First-principles data

Task: estimate the DFT (PBEsol) result for InGa2AlSbP3 in Pm.
Answer: H_V (empirical estimate) 5.674 GPa, longitudinal sound velocity v_l (polycrystalline) 5.226 km/s, polycrystalline transverse sound velocity 2.919 km/s and Debye temperature (elastic) 338.5 K